DFT results

formula  space group  case  functional  remark  electron effective mass [m_e]  measured
TlMg₂TaO₆  R3, #146  -  r²SCAN  -  0.51  -
B₂NP  I-42d, #122  biaxial ε_∥ = +1.5%, (110) plane  vdW-DF-C09  -  0.34  -
Mg3(BO3)2  Pnnm  -  r²SCAN  -  0.46  -
LiZnAsO₄  I-4, #82  -  PBE  -  0.47  -
ZrSn(BO₃)₂  R-3, #148  -  r²SCAN  -  1.46  -
Sr4TeS3  Pm-3m  -  LDA  -  0.36  -
antifluorite Na2Se  Fm-3m  at 1 GPa  LDA  -  0.22  -
zinc monoselenide (ZnSe)  F-43m, #216  in the unit cell of ZnS  PBE  -  0.12  unstrained ZnSe (zincblende, F-43m): electron mass = 0.14 m_e (300 K)
zinc-blende AlAs  F-43m  -1.6% biaxial strain in the (110) plane  PBEsol  doubtful: the result may have an error that comes from the set-up or the analysis  0.32  unstrained AlAs (F-43m): electron mass = 0.71 m_e (density-of-states, X minimum)
CsBiO₂  C2/c, #15  -  r²SCAN  -  1.06  -
GaAl₂BN₄  I-42m, #121  biaxial ε_∥ = +1.6%, (100) plane  PBEsol  -  0.39  -
MgBe₂As₂  P-3m1, #164  -  r²SCAN  -  0.31  -
Ba₂ZrTiO₆  P4/mmm, #123  -  revTPSS  -  0.61  -
LaInTe₃  P3m1, #156  -  LDA  -  0.44  -
trilithium antimonide (Li₃Sb)  Fm-3m, #225  biaxially strained by +1.6% in the (001) plane, cell otherwise fixed  PBEsol  -  0.36  -
cubic double perovskite Sr₂GaSbO₆  -  biaxial ε_∥ = +2%, (110) plane  PBEsol  -  0.17  -
YScIn₂N₄  P4mm, #99  -  r²SCAN  -  0.34  -
2H-SnS2  P-3m1  +1% biaxial strain in the (0001) plane, other dimensions held  LDA (VWN)  -  0.37  -
NaZnP  P4/nmm, #129  -  r²SCAN  -  0.28  -
MgZrN₂  I4₁/amd, #141  -  r²SCAN  -  0.29  -
smithsonite (zinc(II) carbonate)  -  -  PBE  -  0.67  -
Ra2ZnN2  I4/mmm  -  r2SCAN+rVV10, without spin-orbit coupling  -  0.75  -
Sc2InN3  I4/mmm  -  r2SCAN+rVV10  -  0.33  -
BaSnN₂  R-3m, #166  -  r²SCAN  -  0.48  -
NaCl-type barium monosulfide  -  -  RPBE  -  0.46  -
Ag3PS4  Pmn21  -  r²SCAN  -  0.25  -
Ga₂AlP₂N  I-4m2, #119  -  r²SCAN  -  0.20  -
TiSnS4  I-4  on the lattice of ZrSnS4  GLLB-SC  -  0.68  -
SnGeO₄  Cmmm, #65  -  PBEsol  -  0.19  -
InAlN₂  R3m, #160  biaxially strained by +3% in the (0001) plane, cell otherwise fixed  PBEsol  -  0.11  -
rock-salt calcium monosulfide  -  pressurized to 3 GPa  PBEsol  -  0.38  -
MgZnSSe  P3m1, #156  pressurized to 6 GPa  revPBE  -  0.20  -